DFT results

compound & space group & theory & remark & energy relative to the composition-weighted average of K$_2$PdO$_3$ and K$_2$PdS$_3$ in their C2/m forms [meV/atom] \\
\hline
K$_4$Pd$_2$SO$_5$ & Cm, no. 8 & BLYP & doubtful: it includes the strain energy of another functional's geometry & 52.79 \\